At the r²SCAN level, In6SbO12 (space group R-3, no. 148) shows an elastic constant (C11) of 232 GPa, an elastic constant (C12) of 152 GPa, an elastic constant (C13) of 130 GPa, an elastic constant (C33) of 263 GPa, an elastic constant (C44) of 45.5 GPa and an elastic constant (C14) of -4.2 GPa.
According to r²SCAN+SOC, Ag4Cu3Al (space group R3m) has a density of states within about 0.4 eV of the Fermi level of 0.273 states/eV per atom.
According to r²SCAN+U and HSE06, NiMnP2O7 (space group C2) (remark: signs depend on the cell's orientation) has a piezoelectric strain coefficient (d14) of 5.6 pC/N, a piezoelectric strain coefficient (d16) of 28.7 pC/N, a piezoelectric strain coefficient (d21) of -0.6 pC/N, a piezoelectric strain coefficient (d22) of 0.0 pC/N, a piezoelectric strain coefficient (d23) of -0.5 pC/N and a piezoelectric strain coefficient (d25) of 1.5 pC/N.
At the TM level, Hf2ZrWN4 (space group Pmm2, no. 25) shows an energy of formation of -1.40 eV/atom.
At the r²SCAN level, TlNbF6 (space group Fm-3m) (remark: has imaginary modes) shows a highest phonon frequency of 675 cm-1 and a highest longitudinal phonon frequency at gamma of 674 cm-1.
According to r²SCAN, LaPtGaO6 (space group P312) has a density of 6.896 g/cm³, a mean distance to the nearest neighbour of 2.008 Å, a lattice constant a of 5.180 Å, a lattice constant c of 5.179 Å and a mean distance from the Ga site to its 6 nearest neighbours of 1.982 Å.
According to HSE06, BaInVF6 (space group P3m1, no. 156) has a sizes of the largest moments within atomic spheres (V) of 1.54 μB.
According to r²SCAN, Au2SnBi (space group Pm) has a unscreened plasma energy of free electrons of 7.80 eV, a least unscreened plasma energy over polarisations of 7.03 eV, a lowest plasmon of 10.80 eV, a plasmonic quality −ε1/ε2 at 633 nm of 1.1, a sunlight absorbed by an opaque piece of 21 % and a daylight through a 10 nm film of 20 %.
At the r²SCAN+rVV10 level, C6H13N15O5 (space group P-1, no. 2) shows a mean Bader charge (C) of 1.38 e, a mean Bader charge (H) of 0.48 e, a mean Bader charge (O) of -0.70 e and a mean Bader charge (N) of -0.74 e.
According to r²SCAN, CrB3 (space group R-3m) has a gap slope with pressure of -18.9 meV/GPa, a computed gap slope with log volume of 3.31 eV, a computed least direct gap slope with log volume of 2.88 eV, a log moment slope with log volume of 3.70 and a hydrostatic bulk modulus of 175 GPa.
According to HSE06 with independent particles, at 1310 nm, Mg2Ga2Te2S3 (space group P-3m1, no. 164) (wavelength: 1310) has a refractive index at 1310 nm, if that lies below the direct gap, on HSE06's bands of 2.54 and a birefringence at 1310 nm, if that lies below the direct gap, on HSE06's bands of 0.059.
At the HSE06 level, stannite Cu2CdSiTe4 (space group I-42m, no. 121) (biaxial ε_∥ = +0.5%, (001) plane) shows a volume of 28.4 Å³/atom.
According to r²SCAN+rVV10, Zr3Se4 (space group P63/m, no. 176) has an elastic constant (C11) of 100 GPa, an elastic constant (C12) of 41.3 GPa, an elastic constant (C13) of 43.4 GPa, an elastic constant (C33) of 124 GPa and an elastic constant (C44) of 49.5 GPa.
At the r²SCAN + spin-orbit coupling level, n-type conduction in PdSeO3 (space group C2/m, no. 12) (remark: The undoped crystal's own electrons and holes change the coefficient by 10 μV/K or more up to 10¹⁸ per cm³ at 600 K and up to 10¹⁹ at 900 K, and the second set's often at heavier doping and lower temperature too. Those values hang on the gap, and on giving electrons and holes the same relaxation time. r2SCAN usually makes a gap too narrow. HSE06 gives these bands a gap of 2.18 eV) shows a Seebeck coefficient at 600 K (doping 1e+18 per cm³) of -567 μV/K, a Seebeck coefficient at 600 K (doping 1e+19 per cm³) of -447 μV/K, a Seebeck coefficient at 600 K (doping 1e+20 per cm³) of -252 μV/K and a Seebeck coefficient at 600 K (doping 1e+21 per cm³) of -77 μV/K.
At the GGA-PBEsol level, Ti4NiPd (space group Cmmm, no. 65) shows an energy of formation of -0.37 eV/atom.
At the r²SCAN level, TiVCo2 (space group P4/mmm, no. 123) shows a field gradient Vzz (Ti) of 0.94 ×10²¹ V/m², a field gradient's asymmetry (Ti) of 0.00, a quadrupole coupling size (Ti) of 5.64 MHz, a highest NQR line (Ti) of 1.21 MHz, a field gradient Vzz (V) of -0.26 ×10²¹ V/m² and a field gradient's asymmetry (V) of 0.00.
According to r²SCAN + spin-orbit coupling, Li2AgInCl6 (space group R3, no. 146) has a valence spin splitting of 27 meV and a conduction spin splitting of 0.00 meV.
According to HSE06, Sc6Sb5As (space group C2/m, no. 12) has a computed band gap with spin-orbit coupling of 0.00 eV.
According to r²SCAN, MgAgSe2O6 (space group C2/m, no. 12) (-1.2% [100] uniaxial strain) has a lowest optical phonon at the zone centre (negative if imaginary) of 100.0 cm⁻¹.
According to r²SCAN, CuCdAlS3 (space group Cm) (remark: signs depend on the cell's orientation) has a second-harmonic coefficient (d32) of -21.6 pm/V, a second-harmonic coefficient (d33) of -19.1 pm/V, a second-harmonic coefficient (d11) of 12.8 pm/V, a second-harmonic coefficient (d31) of 10.8 pm/V, a second-harmonic coefficient (d12) of 1.12 pm/V and a second-harmonic coefficient (d13) of -0.16 pm/V.
At the GGA-PBEsol level, TlCuSe (space group P63/mmc, no. 194) shows an energy of formation of -0.21 eV/atom. As measured, TlCuSe (P4/nmm) has a formation enthalpy of -81.37 kJ/mol (298 K, EMF).
At the r²SCAN level, the random-alloy phase of Ge0.627Si0.373 (space group Fd-3m, no. 227) shows an energy of formation of 0.01 eV/atom.
According to r²SCAN with HSE06 band edges, niobium replacing tantalum (Nb(Ta)) in B-Ta2O5 (space group C2/c, no. 15) (remark: further charges may be stable) has a transition level above valence band (0/-1) of 4.19 eV.
At the r²SCAN level, SrCu2In (space group R-3m, no. 166) shows a quadrupole coupling size (Cu) of 31.1 MHz, a highest NQR line (Cu) of 15.5 MHz, a field gradient Vzz (In) of 15.0 ×10²¹ V/m², a field gradient's asymmetry (In) of 0.00, a quadrupole coupling size (In) of 281 MHz and a highest NQR line (In) of 46.8 MHz.
At the r²SCAN level, BaSn (space group Cmcm, no. 63) shows a resistivity times mean free path along worst axis of 237 ×10⁻¹⁶ Ω m².
According to r²SCAN, a (112) slab of CeRh2P2 (space group P4/nmm, no. 129) (terminated by Rh over P) has a moment within spheres of topmost atoms (Ce) of 0.92 μB.
According to HSE06, boron replacing tungsten (B(W)) in 2H-WSe2 (remark: further charges may be stable) has a transition level above valence band (0/-1) of 0.62 eV and a transition level below conduction band (0/-1) of 0.90 eV.
According to r²SCAN, K3AgF7 (space group Cm, no. 8) has a magnetisation of 0.063 T.
At the r²SCAN level, Ca2AgGa4Al3 (space group P-4m2, no. 115) shows an electrons per atom (filled shells, Ag 4d) of 9.7, a band centre from the Fermi level (filled shells, Ag 4d) of -5.31 eV, an electrons per atom (filled shells, Ga 4s) of 1.1, a band centre from the Fermi level (filled shells, Ga 4s) of -6.68 eV, an electrons per atom (filled shells, Ga 4p) of 2.5 and a band centre from the Fermi level (filled shells, Ga 4p) of -3.00 eV.
At the r²SCAN, for the best-conducting or the mean polarisation level, Heusler Ni2VAl (remark: above a zero of ε1 at 0.98 eV that is too damped to count) shows an energy of the lowest plasmon for the best-conducting or the mean polarisation of 4.88 eV.
According to HSE06, the (100) surface of Mg2Cd2HgTe5 (space group Imm2) (9.2 Å film) has a computed smallest direct gap of 2.405 eV.
At the r²SCAN level, Al2Te2O9 (space group R-3c) shows an electronic permittivity by r2SCAN of 4.06.